Simulation summary

According to DFT-LDA, α-Hg [R-3m] has a unit cell volume (hexagonal axes) of 72.63 Å³ and a number of atoms in the cell of 3.
According to DFT (r2SCAN), chalcopyrite-type zinc germanium phosphide has a unit cell volume of 318.0 Å³ and a number of atoms in the cell of 16.
According to DFT (r2SCAN), MgNbN2 [P63/mmc, no. 194] has a unit cell volume of 83.04 Å³ and a number of formula units Z of 2.
At the DFT (r2SCAN) level, Cu3MoO6 [P-1, no. 2] shows a unit cell volume of 238.4 Å³ and a number of atoms in the cell of 20.
At the DFT (r2SCAN) level, gallium [R-3m, no. 166] shows a unit cell volume (hexagonal axes) of 55.50 Å³ and a number of atoms in the cell of 3.
At the PET-MAD-S 1.6 (machine-learned potential) level, Cs2ZrF4Cl2 [P4/mmm, no. 123] (remark: doubtful: it relaxed to a cell whose proportions differ from the given one's by over 8%) shows a unit cell volume (Z = 1) of 222.6 Å³ and a volume per atom of 24.73 Å³.
At the r2SCAN+rVV10 level, CeAgIBr4 [C2/m] shows a unit cell volume of 1004 Å³, a number of formula units Z of 4 and a volume per atom of 35.87 Å³.
At the r2SCAN+D3(BJ) level, BaSrNH [P63mc, no. 186] shows a unit cell volume of 173.9 Å³ and a number of formula units Z of 2.
At the HSEsol level, Ag8In8SbTe7S7At [P1, no. 1] shows a unit cell volume of 925.4 Å³ and a number of atoms in the cell of 32.
According to PBE+D3(BJ), YTaBr7F [P1, no. 1] has a unit cell volume of 316.4 Å³, a number of formula units Z of 1 and a volume per atom of 31.64 Å³.
According to DFT (PBEsol), Ag3Cd3Sn2 [Pmm2, no. 25] has a unit cell volume (8 atoms) of 165.3 Å³.
According to EAM (force field), L10 NiCu [P4/mmm] has a unit cell volume of 23.10 Å³, a number of formula units Z of 1 and a volume per atom of 11.55 Å³.
At the MS-PBEl level, VTa4TiC6 [P-3m1, no. 164] shows a unit cell volume (Z = 1) of 127.3 Å³ and a volume per atom of 10.61 Å³.
According to DFT (r2SCAN), SrPdIn [Pnma, no. 62] has a unit cell volume (Z = 4) of 298.5 Å³.
At the DFT (PBE) level, CaF2 [Pnma] shows a unit cell volume of 155.2 Å³, a number of formula units Z of 4 and a volume per atom of 12.93 Å³.
According to DFT (r2SCAN), LuPt [Pnma] has a unit cell volume (Z = 4) of 165.5 Å³ and a volume per atom of 20.69 Å³.